At the r2SCAN level, Nb$_{4}$AuC$_{3}$ (#194) shows a G of 91 GPa.

At the r2SCAN level, Fe2IrGa (F-43m) shows a G of 49 GPa.

Experimentally, Rh (Fm-3m) has a shear modulus of 147 GPa (fcc, 298 K, annealed), a Young's modulus of 379 GPa (fcc, 293 K), a Poisson's ratio of 0.27, a density of 12420 kg/m³ (fcc) and a bulk modulus of 280.1 GPa (fcc). At the r2SCAN level, Rh (Fm-3m) shows a G of 162 GPa, an elastic modulus (E) of 409 GPa, a Poisson's coefficient ν of 0.26, a D$_{calc}$ of 12.5 g/cm^3, a bulk modulus of 284 GPa and a universal anisotropy of 0.27.

At the PBEsol level, ScHf$_{3}$Be$_{4}$Ge$_{4}$ (#187) shows a G of 109 GPa and an elastic modulus (E) of 258 GPa.

At the r2SCAN level, Ti3WZn2 (P4/mmm) shows a G of 57.5 GPa, an elastic modulus (E) of 151 GPa, a Poisson's coefficient ν of 0.31, a D$_{calc}$ of 8.08 g/cm^3, a bulk modulus of 132 GPa and a universal anisotropy of 0.94.

At the r2SCAN level, Cu$_{7}$P$_{12}$S$_{9}$Br$_{7}$ (#186) shows a G of 12.6 GPa, an elastic modulus (E) of 32.5 GPa, a Poisson's coefficient ν of 0.29, a D$_{calc}$ of 3.46 g/cm^3, a bulk modulus of 23.8 GPa and a universal anisotropy of 0.33.

At the r2SCAN level, AgPdAuO4 (Pmc21) shows a G of 26 GPa and an elastic modulus (E) of 65 GPa.

According to r²SCAN+rVV10, Mg$_{2}$ZrSe$_{4}$ (#65) has a G of 32 GPa and an elastic modulus (E) of 80 GPa.

At the r2SCAN level, Ti4SbN2S (P-6m2) shows a G of 89.4 GPa, an elastic modulus (E) of 229 GPa, a Poisson's coefficient ν of 0.28, a D$_{calc}$ of 5.82 g/cm^3, a bulk modulus of 172 GPa and a universal anisotropy of 0.28.

According to r2SCAN, LaY$_{2}$Pd (#62) has a G of 20.2 GPa, an elastic modulus (E) of 53.1 GPa, a Poisson's coefficient ν of 0.31, a D$_{calc}$ of 5.87 g/cm^3, a bulk modulus of 47.3 GPa and a universal anisotropy of 0.23.

At the r²SCAN+U level, FeB$_{2}$O$_{4}$ (#2) shows a G of 87.8 GPa, an elastic modulus (E) of 226 GPa, a Poisson's coefficient ν of 0.29, a D$_{calc}$ of 4.14 g/cm^3, a bulk modulus of 167 GPa and a universal anisotropy of 1.3.

According to r2SCAN, VCr2Rh9 (P4/mmm) has a G of 147 GPa, an elastic modulus (E) of 366 GPa, a Poisson's coefficient ν of 0.25, a D$_{calc}$ of 11 g/cm^3, a bulk modulus of 241 GPa and a universal anisotropy of 0.45.

At the r²SCAN+U level, ZnIn$_{2}$VO$_{6}$ (#1) shows a G of 61.7 GPa, an elastic modulus (E) of 160 GPa, a Poisson's coefficient ν of 0.30, a D$_{calc}$ of 6.38 g/cm^3, a bulk modulus of 120 GPa and a universal anisotropy of 0.98.

At the r²SCAN+rVV10 level, Rb$_{2}$AgAu$_{3}$I$_{8}$ (#15) shows a G of 7.2 GPa, an elastic modulus (E) of 18.8 GPa, a Poisson's coefficient ν of 0.31, a D$_{calc}$ of 6.18 g/cm^3, a bulk modulus of 16.3 GPa and a universal anisotropy of 0.60.

At the r2SCAN level, Mg$_{5}$Ga$_{4}$Al (#123) shows a G of 30.5 GPa, an elastic modulus (E) of 77.6 GPa, a Poisson's coefficient ν of 0.27, a D$_{calc}$ of 3.84 g/cm^3, a bulk modulus of 56.4 GPa and a universal anisotropy of 0.11.

According to r2SCAN, La$_{3}$CuAl$_{3}$Sn$_{2}$ (#189) has a G of 32.8 GPa, an elastic modulus (E) of 84.2 GPa, a Poisson's coefficient ν of 0.28, a D$_{calc}$ of 5.91 g/cm^3, a bulk modulus of 64.1 GPa and a universal anisotropy of 1.9.

At the r²SCAN+U level, MnSnF$_{4}$ (#15) shows a G of 24.2 GPa, an elastic modulus (E) of 64.7 GPa, a Poisson's coefficient ν of 0.34, a D$_{calc}$ of 4.71 g/cm^3, a bulk modulus of 64.6 GPa and a universal anisotropy of 0.22.

At the r2SCAN level, Zr$_{7}$O$_{8}$N$_{4}$ (#2) shows a G of 90.6 GPa, an elastic modulus (E) of 234 GPa, a Poisson's coefficient ν of 0.29, a D$_{calc}$ of 5.84 g/cm^3, a bulk modulus of 183 GPa and a universal anisotropy of 0.48.

According to r2SCAN, Ag$_{2}$ZnAl$_{3}$ (#194) has a G of 25.4 GPa, an elastic modulus (E) of 70.1 GPa, a Poisson's coefficient ν of 0.38, a D$_{calc}$ of 6.22 g/cm^3, a bulk modulus of 95.9 GPa and a universal anisotropy of 1.1.

At the r²SCAN+U level, SrCaMnO4 (I4mm) shows a G of 89.8 GPa, an elastic modulus (E) of 224 GPa, a Poisson's coefficient ν of 0.25, a D$_{calc}$ of 4.81 g/cm^3, a bulk modulus of 147 GPa and a universal anisotropy of 0.07.

At the r2SCAN level, Ca$_{5}$Pd$_{6}$Sn$_{6}$ (#229) shows a G of 34.7 GPa, an elastic modulus (E) of 88.9 GPa, a Poisson's coefficient ν of 0.28, a D$_{calc}$ of 6.62 g/cm^3, a bulk modulus of 67.7 GPa and a universal anisotropy of 0.34.

At the r2SCAN level, KHoW2O8 (C2/c) shows a G of 45.8 GPa, an elastic modulus (E) of 120 GPa, a Poisson's coefficient ν of 0.31, a D$_{calc}$ of 7.43 g/cm^3, a bulk modulus of 104 GPa and a universal anisotropy of 0.88.

According to r2SCAN, ZnAlSbTe (#160) has a G of 29 GPa and an elastic modulus (E) of 73 GPa.

At the r²SCAN+U+rVV10 level, ordered inverse spinel Li$_{2}$FeCl$_{4}$ shows a G of 14 GPa and an elastic modulus (E) of 38 GPa.